In2B2P3Sb (R3m, no. 160)
functional: PBEsol
energy of formation: 0.14 eV/atom

ZrTi5AlAs2 (Amm2, no. 38)
functional: PET-MAD-S 1.6 (machine-learned potential)
energy of formation: -0.67 eV/atom

ZrNb3CrN5 (Imm2, no. 44)
functional: TM
remark: doubtful: it includes the strain energy of another functional's geometry
energy of formation: -1.13 eV/atom

CoNi8 (I4/mmm, no. 139)
functional: r2SCAN
energy of formation: -0.01 eV/atom

KBiSn2Br8 (P2/m, no. 10)
functional: r2SCAN+rVV10
energy of formation: -0.98 eV/atom

C6H4CuN5 (P-1, no. 2)
functional: r2SCAN+rVV10
energy of formation: 0.12 eV/atom

PbInTiI6 (P1, no. 1)
functional: r2SCAN+U+rVV10
energy of formation: -0.72 eV/atom

Na2PbReCl8 (P2/m)
functional: r2SCAN+rVV10
energy of formation: -1.41 eV/atom

C9H9N3O4 (P-1, no. 2)
functional: r2SCAN+rVV10
energy of formation: -0.27 eV/atom

ScZrInAl (P4mm, no. 99)
functional: r2SCAN
energy of formation: -0.48 eV/atom

Al5Si3 (Imma)
functional: r2SCAN
energy of formation: 0.06 eV/atom

Ni3Rh4Si (I4/mmm, no. 139)
functional: r2SCAN
energy of formation: -0.21 eV/atom

NbB4 (P63/mmc)
functional: SCAN
remark: doubtful: it includes the strain energy of another functional's geometry
energy of formation: -0.20 eV/atom

CoAg4Cu3 (P3m1, no. 156)
functional: PBEsol
energy of formation: 0.20 eV/atom

AgCuNpCl6 (P-31c, no. 163)
functional: r2SCAN+U+rVV10
energy of formation: -1.46 eV/atom

Li5Mg2Ag5 (C2/m, no. 12)
functional: r2SCAN
energy of formation: -0.16 eV/atom

LaRu4P4 (P4/mmm)
functional: r2SCAN
energy of formation: -0.87 eV/atom

TiBeSi (P-6m2, no. 187)
functional: r2SCAN
energy of formation: -0.55 eV/atom

copper(I) thiocyanate (Pbca, no. 61)
functional: rev-vdW-DF2
energy of formation: 0.16 eV/atom

Ti5Cu4Pt (P4/mmm, no. 123)
functional: PET-OMat-S (machine-learned potential)
energy of formation: -0.22 eV/atom

CaMn2Bi2 (P-3m1, no. 164)
functional: r2SCAN
remark: not the ground state
energy of formation: -0.35 eV/atom

AgBiGe2Se4 (Cm)
functional: r2SCAN+D4
energy of formation: -0.23 eV/atom

C16H14N4 (P-1)
functional: r2SCAN+rVV10
energy of formation: -0.01 eV/atom

PdRh3 (P-6m2)
functional: HSE06
remark: doubtful: it includes the strain energy of another functional's geometry
energy of formation: 0.13 eV/atom

PtAg4Zn5 (P4/mmm, no. 123)
functional: r2SCAN
energy of formation: -0.15 eV/atom

LaBi2 (Pnma, no. 62)
functional: r2SCAN
remark: doubtful: it includes the strain energy of another functional's geometry
energy of formation: -0.81 eV/atom

niobium tetrachloride (C2/m, no. 12)
functional: r2SCAN+rVV10
energy of formation: -1.62 eV/atom
observed: formation enthalpy -694.5 kJ/mol (298 K)

CuPtO4 (P21/c, no. 14)
functional: r2SCAN+U
energy of formation: -0.52 eV/atom

InTiSnI6 (C2, no. 5)
functional: r2SCAN+U+rVV10
energy of formation: -0.66 eV/atom

LaMg3In4 (P4/mmm)
functional: r2SCAN
energy of formation: -0.31 eV/atom

Sc2RhZn3 (R-3m, no. 166)
functional: HSE06
remark: doubtful: it includes the strain energy of another functional's geometry
energy of formation: -0.58 eV/atom

NaPbInCl4 (P21/m)
functional: r2SCAN+rVV10
energy of formation: -1.41 eV/atom